Simulation summary

formula; symmetry; theory; electrons per atom (filled shells, Fe 3d); band centre from the Fermi level (filled shells, Fe 3d) [eV]; electrons per atom (filled shells, Ni 3d); band centre from the Fermi level (filled shells, Ni 3d) [eV]; electrons per atom (filled shells, Pd 4d); band centre from the Fermi level (filled shells, Pd 4d) [eV]
Pd₁₅NiFe₄; P4/mmm, No. 123; r2SCAN; 6.3; -4.08; 8.6; -2.35; 9.3; -2.96